Simulation summary

| Formula | Symmetry | Functional | Remark | Result |
|---|---|---|---|---|
| YbIr | Pm-3m | DFT-PBEsol | - | cell volume (Z = 1) 36.77 Å³ |
| orthorhombic TlPbBr₃ | Cmcm | r2SCAN+rVV10 | - | conventional cell volume (Z = 4) 678.4 Å³ |
| K4Ag2SbBi | Amm2 | PET-OMAD-S (machine-learned potential) | - | cell volume V 540.3 Å³; number of formula units Z 2 |
| orthorhombic Ag₂HgGeS₂Te₂ | Fmm2 | DFT-PBEsol | - | volume of the unit cell (Z = 4) 853.2 Å³ |
| ScZr4In | Cmmm | DFT-r2SCAN | - | volume of the conventional unit cell 276.2 Å³; number of formula units Z 2 |
| Sc5BiSe4 | Immm | DFT-PBEsol | - | cell volume V 418.9 Å³; number of formula units Z 2; volume per atom 20.94 Å³ |
| orthorhombic Cu₂₄Ge₇Se | Imm2 | DFT-r2SCAN | - | unit cell volume (Z = 2) 801.3 Å³ |
| CuMgO2 | P-6m2 | MACE-MPA-0 (machine-learned potential) | - | conventional cell volume 44.74 Å³; number of formula units Z 1; volume per atom 11.19 Å³ |
| cubic CsSbN₂ | Fd-3m | DFT-HSE06 | - | unit-cell volume 697.3 Å³; number of atoms in the cell 32 |
| triclinic ZnTaVO₆ | P1 | MACE-MPA-0 (machine-learned potential) | - | cell volume (Z = 1) 141.7 Å³ |
| tetragonal VWFe | P4/nmm | LAK | doubtful | unit-cell volume (Z = 2) 86.77 Å³ |
| tetragonal TaNbPt₃ | P4mm | DFT-PBEsol | - | unit cell volume 161.4 Å³; number of atoms in the cell 10 |